Computed values

- rhombohedral K₃La₃HfS₈ in R3̄m: r2SCAN+SOC hole-band spin splitting 0.00 meV, linear-in-k valence-band spin-splitting parameter 0.00 eV Å, SOC-induced conduction-band spin splitting 0.00 meV, conduction-band spin-splitting constant α 0.00 eV Å
- tetragonal HgSe in P4₂/mnm: r2SCAN+rVV10 enthalpy of formation -0.2 eV/atom; vs lab value: HgSe (sphalerite, F-43m): formation enthalpy = -58.6 kJ/mol
- F-43m AlAs(100) on Cmc21 SrBi2Ta2O9(100): r2SCAN+rVV10 ideal work of separation 2.92 J/m^2, shortest interatomic distance across the interface 1.75 Å, interfacial dipole shift 0.65 eV
- monoclinic BiZnO₂I in P2₁/m: r2SCAN+rVV10 conduction-band effective mass 0.78 m0
- orthorhombic Bi₂SiO₅ in Cmc2₁, temperature: 300: HSE06 HSE06 lattice thermal conductivity κ_lat in the c direction at 300 K from the phonon Boltzmann equation 3.08 W m-1 K-1
- RuO2 in Pa-3: PBEsol wavenumber of the lowest-lying optical phonon at the Brillouin zone centre (negative if imaginary) 219.1 cm^-1
- monoclinic Co₆Ir₄Zn₂Ga₇Al in C2/m: PBEsol maximum local magnetic moment 0.24 μ_B, magnetisation μ_0M 0.00 T, modulus of the electron spin polarization P(E_F) 7 %
- rhombohedral Ca₂Ni₁₆Zn in R3m: r²SCAN magnetisation μ_0M 0.43 T, Fermi-level spin polarization -68 %
- ScMn6Ge6 in P6/mmm: r²SCAN imaginary dielectric function ε_2 (interband only) at 3 eV 18, imaginary dielectric function ε_2 (interband only) at 5 eV 13
- YPd2Ga2 in I4/mmm: r²SCAN unscreened free-carrier plasma energy ħω_p 6.36 eV, smallest principal value of unscreened ħω_p 4.42 eV, lowest plasmon excitation energy 12.72 eV, plasmonic FOM (−Re ε/Im ε) at 633 nm 1.2, solar energy absorption of an opaque layer 29 %, daylight transmission at 10 nm thickness 43 %
- SrPd2Au in R-3m: r²SCAN Bader partial charge averaged over Sr sites 1.39 e, Bader partial charge averaged over Pd sites -0.43 e, Bader partial charge averaged over Au sites -0.53 e
- α-quartz GeO2 in P3121, S on O's site: HSE06 (remark: further charges may be stable) (+4/+2) level relative to the valence band maximum 1.50 eV, (+4/+2) level's depth below the conduction band minimum 4.09 eV, (+2/+1) level relative to the valence band maximum 1.56 eV, (+2/+1) level's depth below the conduction band minimum 4.04 eV, (+1/0) level relative to the valence band maximum 1.58 eV, (+1/0) level's depth below the conduction band minimum 4.01 eV
- monoclinic Nd₂SiO₅ in P2₁/c: r²SCAN conduction-band effective mass 1.50 m0
- MnPdRhSe4 in Cm: HSE06 theoretical E_g 0.0 eV
- orthorhombic Sr₂GeO₄ in Fddd, O vacancy (VO), in the growth that favours it most: r2SCAN with HSE06 band edges (remark: further charges may be stable) midgap formation energy 0.82 eV
- Y4GeO8 in Pnma, interstitial H: HSE06 (+1/-1) level relative to the valence band maximum 3.13 eV, (+1/-1) level's depth below the conduction band minimum 1.88 eV